{"formula": "AuScO2", "sg": "R-3m", "xc": "G0W0 from r²SCAN (with r²SCAN's spin-orbit coupling added)", "minimum vertical band gap from one-shot GW with spin-orbit coupling [eV]": 3.15, "calculated offset of the smallest direct gap above the band gap in G0W0 with SOC [eV]": 0.00}
{"formula": "GaSi3P", "sg": "Pmn21", "xc": "G0W0 from r²SCAN (with r²SCAN's spin-orbit coupling added)", "minimum vertical band gap from one-shot GW with spin-orbit coupling [eV]": 1.64, "calculated offset of the smallest direct gap above the band gap in G0W0 with SOC [eV]": 0.08}
{"formula": "double perovskite cesium sodium lanthanum chloride", "xc": "G0W0 from r²SCAN (with r²SCAN's spin-orbit coupling added)", "minimum vertical band gap from one-shot GW with spin-orbit coupling [eV]": 8.24, "calculated offset of the smallest direct gap above the band gap in G0W0 with SOC [eV]": 0.00}
{"formula": "CsSnI2Cl", "sg": "Pnma", "xc": "G0W0 from r²SCAN (with r²SCAN's spin-orbit coupling added)", "minimum vertical band gap from one-shot GW with spin-orbit coupling [eV]": 3.56, "calculated offset of the smallest direct gap above the band gap in G0W0 with SOC [eV]": 0.07}